r2SCAN+rVV10 predicts that ReTiB2 (space group Amm2, No. 38) has an atomic volume of 10 A^3/atom.
r2SCAN predicts that V12CuGe3 (space group Pmmm) has a stiffness matrix element C11 of 281 GPa, a stiffness matrix element C12 of 96.3 GPa, a stiffness matrix element C13 of 101 GPa, a stiffness matrix element C22 of 316 GPa, a stiffness matrix element C23 of 99.9 GPa and a stiffness matrix element C33 of 289 GPa.
r2SCAN+rVV10 gives Ba2SrSn2Sb4 (space group C2/m, No. 12) a modulus of rigidity (G) of 13.1 GPa, a Young's modulus E of 34.3 GPa, a Poisson's ratio (μ) of 0.31, a ρ_calc of 5.69 g/cm3, a bulk modulus B of 27.4 GPa and a universal elastic anisotropy (AU) of 1.3.
r2SCAN+rVV10 gives rhombohedral YOF(0001) with a monoclinic SrGeO3(10-1) overlayer a work of separation per unit area of 0.61 J m-2, a shortest film–substrate distance of 2.26 Å and an interfacial dipole energy of 0.04 eV.
r2SCAN gives Zn2P2O7 (space group P-1, No. 2) a modulus of rigidity (G) of 46.4 GPa, a Young's modulus E of 119 GPa, a Poisson's ratio (μ) of 0.28, a ρ_calc of 4.16 g/cm3, a bulk modulus B of 62.5 GPa and a universal elastic anisotropy (AU) of 3.4. Experiment gives Zn2P2O7 (α, C2/c) a density of 4.13 g/cm³ (single crystal, X-ray density, X-ray diffraction).
r2SCAN+rVV10 gives Cs2UNp2Se6 (space group C2/m, No. 12) an atomic volume of 36 A^3/atom.
r2SCAN predicts that AgLa2Y (space group P4/mmm, No. 123) has an average DOS within approximately ±0.2 eV of the Fermi level of 1.172 states/eV per atom, a GH of 13.58 GPa, a Young's modulus (Voigt–Reuss–Hill average) of 36.24 GPa, a single-crystal elastic constant C11 of 73.52 GPa, a single-crystal elastic constant C12 of 13.30 GPa and a single-crystal elastic constant C13 of 25.78 GPa.
r2SCAN predicts that SrAg3Ga9 (space group C2/m, No. 12) has an interband part of Im ε(ω) at a photon energy of 0.5 eV of 152, an interband part of Im ε(ω) at a photon energy of 0.75 eV of 111, an interband part of Im ε(ω) at a photon energy of 1 eV of 70, an interband part of Im ε(ω) at a photon energy of 1.25 eV of 51, an interband part of Im ε(ω) at a photon energy of 1.5 eV of 41 and an interband part of Im ε(ω) at a photon energy of 2 eV of 25.